First-principles data

LiZnAlF6 [P-31c]
functional: r²SCAN
electron density-of-states effective mass: 0.62 m_0
conduction band effective density of states Nc at 300 K: 1.2e+19 cm⁻³
spacing of the two lowest CBs: 1.18 eV
effective mass of holes: 15 m_0
hole DOS effective mass: 20 m_0
Nv at 300 K: 2.2e+21 cm⁻³

Mn6Co5Ir [Immm]
functional: r²SCAN
site-projected magnetic moment of Ir: 0.09 μ_B

Sr3Cu2Ge3 [Cmcm]
functional: optB88-vdW
average DOS within approximately ±0.4 eV of the Fermi level: 0.525 states/eV per atom

L12 NbIr3(110)/rhombohedral BaTiO3(11-20)
functional: r2SCAN+rVV10
minimum interfacial distance: 1.93 angstrom
interface dipole potential: 0.45 eV

C8O4Te2 [Pnnm], +3% biaxial strain in the (001) plane
functional: r2SCAN+D3(BJ)
strain-induced change in total energy: 1.872 meV/atom
mean biaxial stress (tension positive): 0.567 GPa

Zr4CoGe [P4/mcc]
functional: r²SCAN
plasma energy ħω_p: 2.44 eV
RMS Fermi velocity: 2.19 ×10⁵ m/s
ρ0 × λ: 21.1 ×10⁻¹⁶ Ω m²
lowest free-carrier plasma energy: 2.16 eV
largest principal value of ωp: 2.92 eV
electrical resistivity times electron mean free path (ρ·λ) for transport along the best axis: 16.2 ×10⁻¹⁶ Ω m²

YTiO3F [C2/m], p-type conduction
functional: r2SCAN+SOC
900 K Seebeck coefficient when doped to 1e+18 carriers per cubic centimeter: 865 uV/K
900 K Seebeck coefficient when doped to 1e+19 carriers per cubic centimeter: 667 uV/K
900 K Seebeck coefficient when doped to 1e+20 carriers per cubic centimeter: 468 uV/K
900 K Seebeck coefficient when doped to 1e+21 carriers per cubic centimeter: 270 uV/K

BaPdO3 [P63/mmc]
functional: r²SCAN
ΔEf: -1.6 eV per atom